First-principles data

Within PET-OMat-S (machine-learned potential), NbRuN [P4/nmm] is found to have a volume of the unit cell of 73.61 Å³, a number of formula units Z of 2 and a volume per atom of 12.27 Å³.

Mg7CdO8 [Cmmm] was studied in PET-OMAD-S (machine-learned potential), where its volume of the unit cell equals 318.0 Å³, its number of atoms in the cell equals 32 and its volume per atom equals 9.936 Å³.

SrIrP [P213] was studied in r²SCAN, where its volume of the unit cell equals 255.0 Å³, its number of formula units Z equals 4 and its volume per atom equals 21.25 Å³.

wurtzite GeC [P63mc] was studied in GGA-PBEsol, where its volume of the unit cell (Z = 2) equals 47.94 Å³.

Within MACE-MPA-0 (machine-learned potential), Sb2B3N5 [R3m] is found to have a volume of the unit cell (hexagonal axes, Z = 3) of 308.2 Å³.

KLiFeCl4 [P21] was studied in r2SCAN+U+rVV10, where its volume of the unit cell (14 atoms) equals 318.9 Å³.

TlSe [I4/mcm] was studied in PET-OMat-S (machine-learned potential), where its volume of the unit cell (Z = 8) equals 486.0 Å³.

Within r²SCAN, ZrHf2SiO8 [Pm] is found to have a volume of the unit cell of 136.3 Å³ and a number of atoms in the cell of 12.

Within r²SCAN, Co3(BO3)2 [Pnnm] is found to have a volume of the unit cell (Z = 2) of 207.0 Å³ and a volume per atom of 9.410 Å³.

Na2HgSnS4 [I-4] was studied in SevenNet-0 (machine-learned potential), where its volume of the unit cell equals 447.4 Å³ and its number of formula units Z equals 2.

ZrTa2Si2 [P4/mbm] was studied in GGA-PBEsol, where its volume of the unit cell equals 162.4 Å³, its number of atoms in the cell equals 10 and its volume per atom equals 16.24 Å³.

Ga4Te3Se [P63/mmc] was studied in r2SCAN+rVV10, where its volume of the unit cell equals 924.8 Å³ and its number of formula units Z equals 4.